Calculated properties

With r2SCAN shifted to the HSE06 gap, we obtain for triclinic thallium dihydrogen phosphate [P-1] a direct optical absorption onset E<sub>onset</sub> at 1 μm⁻¹ of 5.62 eV, a calculated optical absorption onset relative to E<sub>g</sub> of 0.25 eV, a direct optical absorption onset E<sub>onset</sub> at 10 μm⁻¹ of 5.99 eV, a linear absorption coefficient (direct transitions, 589 nm) of 0.00 per μm and an ideal solar cell efficiency η (thickness L = 0.5 μm, direct absorption) of 0.0 %. With MACE-MPA-0 (machine-learned potential), we obtain for Y2IrNiB2N2 [P-4m2] a lowest ω<sub>opt</sub>(Γ) (< 0 if imaginary) of 100.8 1/cm. With DFT-PBEsol, we obtain for cubic LiCu<sub>2</sub>Ge [Fm-3m] (with the lattice vectors of LiAg<sub>2</sub>Ge) a near-Fermi-level density of states (DOS, window half-width ≈ 0.2 eV) of 0.278 states/eV per atom, a mean Fermi velocity ⟨v<sub>F</sub>⟩ of 9.085 10⁵ m/s, a C<sub>11</sub> of 31.22 GPa, a C<sub>12</sub> of 17.61 GPa and a C<sub>44</sub> of -25.52 GPa. Calculations on cubic LiAg<sub>3</sub>TiSe<sub>4</sub> [P-43m] with TM yield a calculated bandgap energy of 1.3 eV. Calculations on hexagonal LaPt<sub>2</sub>B [P6<sub>2</sub>22] with r2SCAN+SOC (remark: The undoped crystal's own electrons and holes change the coefficient by 10 μV/K or more up to 10²¹ per cm³ at 300 K, up to 10²¹ at 600 K and up to 10²¹ at 900 K, and the second set's often at heavier doping and lower temperature too. Those values, of which some even have their sign reversed, hang on the overlap, and on giving electrons and holes the same relaxation time. r2SCAN can close a real gap. HSE06 gives these bands no gap) yield a Seebeck coefficient S of the undoped material at 300 K of 0 μV K⁻¹, a Seebeck coefficient S of the undoped material at 600 K of -1 μV K⁻¹ and a Seebeck coefficient S of the undoped material at 900 K of -3 μV K⁻¹. Calculations on Zn on the Ag site in tetragonal AgZn<sub>2</sub>AlTe<sub>4</sub> [I-42m] with DFT-HSE06 yield a charge-state transition level (+1/0) referenced to the VBM of 2.06 eV and a charge-state transition level (+1/0) under the CBM of 0.02 eV. With r2SCAN+SOC, we obtain for Co3C [Pnma] a magnetocrystalline anisotropy K of 0.60 MJ/m³, an anisotropy energy E<sub>ani</sub> of 0.045 meV per magnetic atom, a magnetic anisotropy field H<sub>K</sub> of 1.2 T, a magnetic hardness parameter κ of 0.69, a BH_max limit of 320 kJ/m³ and a μ₀M_spin of 1.27 T. With r2SCAN+U, we obtain for monoclinic CuMn(PO<sub>4</sub>)<sub>2</sub> [P2<sub>1</sub>/m] (300 K) a 50% thermal conductivity accumulation frequency of 70 1/cm and a 90% thermal conductivity accumulation frequency of 291 1/cm.